(001)-oriented K₂MgCl₄ surface (I4/mmm), Cl-terminated, with K beneath by r2SCAN+rVV10 -> isotropic part of the surface stress tensor (positive for tension) 0.1 N/m